[r2SCAN] Pd6NiSe4 (P2_12_12): conventional cell volume = 378.0 Å³, number of formula units Z = 2
[PBEsol] Ga3InO6 (R32): volume of the unit cell (hexagonal axes) = 627.2 Å³, number of formula units Z = 6